Within r2SCAN, Na2MgSnTe4 (space group I-4, tetragonal) is found to have an electronic permittivity by r2SCAN of 5.59.
Within r2SCAN, Cu2As3P (space group P-1, triclinic) is found to have an electronic permittivity by r2SCAN of 17.79.